Calculated properties

| compound | symmetry | theory | magnetic-ion contribution to the states at the poorer edge of the DMFT gap (0 if there is no gap or a wide band sets it) [%] | site-averaged persistent magnetic moment μ_Cr in DMFT [μB] |
|---|---|---|---|---|
| Cr2Rh3 | I4/mmm | PBEsol+DMFT at 600 K with a fixed double counting | 0.00 | 1.30 |